Computed values

GeRu₂Si in P2₁, temperature: 600, bands: hse06, carriers: holes, doping: 19; AMSET without the carriers' screening of phonons (r2SCAN's bands fitted to HSE06's, with spin-orbit coupling); p-type Seebeck coefficient S (10¹⁹ cm⁻³, 600 K, AMSET): 391 μV K⁻¹; p-type PF_max (AMSET, 600 K): 116.0 μW/(cm K²); (S²σ)_max for hole doping along the highest-PF axis (AMSET, T = 600 K): 122.6 μW/(cm K²); ratio of the maximum p-type power factor along the best axis to the worst-axis power factor at the same carrier concentration (AMSET, 600 K): 1.1; maximum p-type thermoelectric figure of merit at 600 K (assumed κ_L): 2.11
Cu₃SeTaTe₃ in R3m, temperature: 600, bands: hse06, carriers: holes, doping: 19; AMSET without the carriers' screening of phonons (r2SCAN's bands fitted to HSE06's, with spin-orbit coupling); p-type Seebeck coefficient S (10¹⁹ cm⁻³, 600 K, AMSET): 316 μV K⁻¹; p-type PF_max (AMSET, 600 K): 23.1 μW/(cm K²); (S²σ)_max for hole doping along the highest-PF axis (AMSET, T = 600 K): 25.0 μW/(cm K²); ratio of the maximum p-type power factor along the best axis to the worst-axis power factor at the same carrier concentration (AMSET, 600 K): 1.3; maximum p-type thermoelectric figure of merit at 600 K (assumed κ_L): 0.90